DFT results

| Compound | Space group | Functional | Result |
|---|---|---|---|
| Nb2 Re2 S5 Te3 | P3m1 | BEEF-vdW | unit cell volume 260.6 Å³; number of formula units Z 1 |
| ordered Ga$_{0.4}$Al$_{0.6}$P$_{0.4}$As$_{0.6}$ | Cm | PET-OMat-S (machine-learned potential) | unit cell volume 449.3 Å³; number of atoms in the cell 20; volume per atom 22.47 Å³ |
| CsAgSe | P63/mmc | DFT-PBE | unit cell volume 201.6 Å³; number of formula units Z 2; volume per atom 33.60 Å³ |
| C1 Lu3 Mg1 | Pm$\bar{3}$m | DFT-r2SCAN | unit cell volume (5 atoms) 112.5 Å³ |
| Rb₂AgInCl₆ double perovskite | No. 225 | PET-OMat-S+D3(BJ) (machine-learned potential) | unit cell volume 1125 Å³; number of formula units Z 4 |
| Au1 Co7 In4 | P2/m | DFT-r2SCAN | unit cell volume (Z = 1) 172.5 Å³ |
| w-boron arsenide | - | PW91 | unit cell volume (Z = 2) 55.70 Å³ |
| Al1 Ca1 Ga2 Zn1 | I$\bar{4}$m2 | r2SCAN+SOC | unit cell volume 190.8 Å³; number of formula units Z 2 |
| Ba$_2$TiO$_4$ (barium orthotitanate) | I4/mmm | PET-MAD-S 1.6 (machine-learned potential) | unit cell volume (Z = 2) 213.6 Å³ |
| Cu1 Ni3 O4 | I4/mmm | r2SCAN+U | unit cell volume 146.7 Å³; number of formula units Z 2 |
| WSiC2 | P63mc | MACE-MPA-0 (machine-learned potential) | unit cell volume 91.86 Å³; number of atoms in the cell 8; volume per atom 11.48 Å³ |
| Ta2VF12 | P-1 | r2SCAN+U+rVV10 | unit cell volume 200.7 Å³; number of formula units Z 1; volume per atom 13.38 Å³ |
| TiPtAuCu | I-4m2 | AM05 | unit cell volume (8 atoms) 115.5 Å³ |
| Cu1 Hf6 Te2 | P$\bar{6}$2m | MACE-MPA-0 (machine-learned potential) | unit cell volume (9 atoms) 186.9 Å³ |
| As8 Ba1 F6 Ge1 O12 | P2/m | DFT-HSE06 | unit cell volume 501.8 Å³; number of formula units Z 1 |
| LiH (lithium hydride) | Fm$\bar{3}$m | PET-OMAD-S (machine-learned potential) | unit cell volume (8 atoms) 62.40 Å³ |
| N7 Zr8 | Fm$\bar{3}$m | DFT-r2SCAN | unit cell volume (60 atoms) 772.8 Å³ |
| N6 Sn2 Zr7 | P$\bar{3}$m1 | DFT-r2SCAN | unit cell volume (Z = 1) 213.9 Å³ |
| Cd1 H6 Os1 | R$\bar{3}$ | DFT-r2SCAN | unit cell volume (hexagonal axes, Z = 3) 197.4 Å³ |
| In3 Zn1 | R$\bar{3}$m | DFT-r2SCAN | unit cell volume (hexagonal axes, Z = 3) 286.1 Å³ |
| Ba2 O6 Si1 Ti1 | Cm | r2SCAN+rVV10 | unit cell volume (Z = 2) 333.8 Å³ |
| F5 Li5 O1 V1 | P4/mmm | r2SCAN+U | unit cell volume 103.8 Å³; number of formula units Z 1 |
| ZrCuIn | P63mc | HSEsol | unit cell volume 111.0 Å³; number of atoms in the cell 6 |
| Mo5 W2 | I4/mmm | DFT (LDA) | unit cell volume (14 atoms) 212.6 Å³ |